formula  symmetry  case  theory  result
tetragonal Nb2Cr  I4/mcm, #140  -  r2SCAN meta-GGA  minimum optical phonon frequency ω_min at the Γ point (imaginary modes negative) -90.45 cm⁻¹
cubic Ca4Al6PoO12  I-43m, #217  -  r2SCAN meta-GGA  mean Ca Bader volume 14.3 Å^3; mean Al Bader volume 3.5 Å^3; mean Po Bader volume 73.0 Å^3; mean O Bader volume 19.7 Å^3
hexagonal SrNi6Si4  P-6m2, #187  -  r2SCAN meta-GGA  density of states at the Fermi level 0.45 per eV per atom
trigonal RaZrV2O8  P-3m1, #164  -  r2SCAN meta-GGA  distance to the convex hull 0.0 meV per atom; cohesive energy 6.34 eV/atom; ρ_calc 4.38 g/cm3; SOC-corrected formation energy -3.067 eV/atom
tetragonal CoSn2(100) surface  I4/mcm, #140  thickness t = 12.6 Å  r2SCAN+rVV10  surface formation energy 1.11 J m-2
orthorhombic TiNbRu3Ga  Amm2, #38  +3% uniaxial deformation along [001]  r2SCAN meta-GGA  minimum optical phonon frequency ω_min at the Γ point (imaginary modes negative) 119.7 cm⁻¹
monoclinic MnPO4  C2/c, #15  -  r2SCAN+U  bulk elastic modulus 90 GPa
antiperovskite Sc3InB  Pm-3m, #221  -  r2SCAN meta-GGA  electric field gradient Vzz at Sc -10.0 ×10²¹ V/m²; EFG asymmetry (Sc) 0.00; absolute value of the nuclear quadrupole coupling constant of scandium 53.3 MHz; highest Sc NQR frequency 11.4 MHz; electric field gradient Vzz at In 0.00 ×10²¹ V/m²; electric field gradient Vzz at B 0.00 ×10²¹ V/m²